Computed values

crystal  symmetry  functional  volume of the conventional unit cell (Z = 1) [Å³]  volume per atom [Å³]
Hf3TaSe7Te  P3m1  r2SCAN+rVV10  301.3  25.11